Computed values

crystal & symmetry & functional & result \\
\hline
monoclinic NiZr2S4 & C2/m & r2SCAN meta-GGA & conventional cell volume (Z = 2) 258.2 Å³ \\
triclinic Ge6STe5 & P1 & DFT (PBEsol) & conventional cell volume 300.9 Å³; number of atoms in the cell 12 \\